According to SCAN, tetragonal Cd₄AsPAt₂ in #82 has a cell volume V of 538.5 Å³ and a number of formula units Z of 2.
According to SCAN, tetragonal yttrium hafnium niobium germanide (YHfNb₂Ge₂) in #99 has a cell volume (Z = 1) of 117.4 Å³.
According to LDA, tetragonal cesium rubidium lithium sulfide (CsRbLi₂S₂) in #99 has a unit-cell volume of 136.8 Å³, a number of atoms in the cell of 6 and a volume per atom of 22.80 Å³.
According to GFN1-xTB (tight binding), omega-titanium has a volume of the unit cell (3 atoms) of 54.65 Å³ and a volume per atom of 18.22 Å³.
At the SevenNet-l3i5+D3(BJ) (machine-learned potential) level, orthorhombic SnGeSi₂O₈ in #35 shows a unit cell volume of 223.6 Å³ and a number of formula units Z of 2.
According to GGA-PBEsol, Rh3Sn4 in R-3m has a cell volume V (hexagonal axes) of 391.1 Å³ and a number of formula units Z of 3.
According to PBE+U, ZrSiO4 in C2 has a unit cell volume of 397.4 Å³, a number of atoms in the cell of 24 and a volume per atom of 16.56 Å³.
According to r²SCAN, KNaBa3Al6O12 in R-3m has a cell volume V (hexagonal axes, Z = 3) of 1360 Å³.
At the r2SCAN+U level, Li2SrUCl8 in Cmmm shows a unit cell volume of 664.3 Å³ and a number of atoms in the cell of 24.
According to r2SCAN+rVV10, CsInSe2 in I4/mcm has a unit-cell volume of 523.0 Å³ and a number of formula units Z of 4.
At the r²SCAN level, tetragonal barium chromium sulfide (BaCrS₂) in #129 shows a conventional cell volume (8 atoms) of 194.8 Å³.
At the PBE+D3(BJ) level, MgZnO2 in R-3m shows a unit-cell volume (hexagonal axes) of 116.0 Å³ and a number of atoms in the cell of 12.